First-principles data

V$_{3}$O$_{2}$F$_{6}$ [P$\bar{1}$, no. 2]
functional: r2SCAN+U
unit-cell volume: 255.2 Å³
number of atoms in the cell: 22

Rb2UF6 [P-62m]
functional: SevenNet-0 (machine-learned potential)
volume of the unit cell (9 atoms): 157.8 Å³

CoRu$_{2}$Ni [P3m1, no. 156]
functional: PET-OMat-S (machine-learned potential)
unit cell volume (4 atoms): 50.12 Å³

Sr3BaS4 [P4/mmm]
functional: HSE06
unit cell volume: 231.8 Å³
number of formula units Z: 1

Mg$_{2}$Hg$_{2}$S$_{3}$Te [R3m, no. 160]
functional: PBEsol
conventional cell volume (hexagonal axes): 634.6 Å³
number of formula units Z: 3

EuIrGe3 [I4mm]
functional: r2SCAN, at 300 K with vibrations
cell volume V (10 atoms): 199.1 Å³
volume per atom: 19.91 Å³

Lu$_{3}$IrO [R$\bar{3}$c, no. 167]
functional: PET-OMat-S (machine-learned potential)
unit cell volume (hexagonal axes): 562.9 Å³
number of atoms in the cell: 30

LaBiO2S [P3m1]
functional: PET-OMAD-S (machine-learned potential)
cell volume (Z = 1): 93.94 Å³
volume per atom: 18.79 Å³

Hf$_{3}$Ti$_{3}$Cr$_{2}$N$_{8}$ [Immm, no. 71]
functional: r2SCAN
cell volume: 329.7 Å³
number of formula units Z: 2

tetragonal BiOBr [P4/nmm]
functional: PBE
unit cell volume (Z = 2): 147.5 Å³

GeSSe [P3m1, no. 156]
functional: MACE-MPA-0+D3(BJ) (machine-learned potential)
unit cell volume (3 atoms): 62.96 Å³

MgCd$_{3}$STe$_{3}$ [P3m1, no. 156]
functional: PBEsol
unit-cell volume (8 atoms): 249.7 Å³
volume per atom: 31.21 Å³

Li$_{3}$SO$_{4}$F [P$\bar{4}$3m, no. 215]
functional: PBEsol
volume of the conventional unit cell (9 atoms): 90.54 Å³

Mg4SnSiO8 [F-43m]
functional: LDA
cell volume V: 573.0 Å³
number of formula units Z: 4

InGa$_{4}$As$_{3}$Sb$_{2}$ [Cm, no. 8]
functional: PBEsol
unit cell volume: 522.6 Å³
number of formula units Z: 2
volume per atom: 26.13 Å³

VMoC [P3m1, no. 156]
functional: PBEsol
cell volume (Z = 1): 34.28 Å³

Li$_{2}$Ga$_{2}$SeTe$_{3}$ [C2, no. 5]
functional: PBEsol
unit cell volume: 444.5 Å³
number of atoms in the cell: 16

IrPdSi$_{2}$ [Pmn2$_{1}$, no. 31]
functional: LDA
cell volume (8 atoms): 112.2 Å³
volume per atom: 14.02 Å³

RbTlBr$_{3}$ [P2$_{1}$/m, no. 11]
functional: r2SCAN+rVV10
conventional cell volume (Z = 4): 655.2 Å³

Na$_{2}$Hg$_{2}$AsP [P$\bar{4}$m2, no. 115]
functional: r2SCAN
volume of the conventional unit cell (6 atoms): 136.1 Å³

Zr$_{6}$GaSi [P$\bar{6}$m2, no. 187]
functional: N12
conventional cell volume (Z = 1): 157.8 Å³

Cu$_{2}$SbTe [P$\bar{6}$m2, no. 187]
functional: WC
unit-cell volume: 77.79 Å³
number of atoms in the cell: 4

Fe$_{3}$CoB$_{4}$ [Pm, no. 6]
functional: PBE
unit cell volume (Z = 1): 63.32 Å³

RbBiO$_{3}$ [Fd$\bar{3}$m, no. 227]
functional: r2SCAN
unit cell volume: 1380 Å³
number of formula units Z: 16

CuAg2Pd [I4/mmm]
functional: HSE06
unit-cell volume: 124.9 Å³
number of formula units Z: 2
volume per atom: 15.62 Å³

TiMoSi$_{2}$C$_{4}$ [P3m1, no. 156]
functional: r2SCAN+SOC
unit cell volume: 93.50 Å³
number of atoms in the cell: 8
volume per atom: 11.69 Å³

Mg$_{4}$Au$_{3}$Ge [C2/m, no. 12]
functional: PET-OMat-S (machine-learned potential)
unit cell volume (16 atoms): 294.2 Å³

Pd [Fm-3m]
functional: PBE
unit cell volume: 61.95 Å³
number of atoms in the cell: 4
volume per atom: 15.49 Å³

Mg7Sn [Fm-3m]
functional: PET-MAD-S 1.6 (machine-learned potential)
volume of the unit cell: 730.4 Å³
number of atoms in the cell: 32

Fr$_{2}$LuAgBr$_{6}$ [Fm$\bar{3}$m, no. 225]
functional: PBEsol
unit cell volume: 1347 Å³
number of atoms in the cell: 40

C$_{6}$H$_{6}$Cl$_{2}$HgN$_{2}$O [P$\bar{1}$, no. 2]
functional: r2SCAN+rVV10
volume of the unit cell (36 atoms): 428.8 Å³

AuCu$_{3}$InBi [P$\bar{6}$m2, no. 187]
functional: PET-MAD-S 1.6 (machine-learned potential)
volume of the conventional unit cell (6 atoms): 108.9 Å³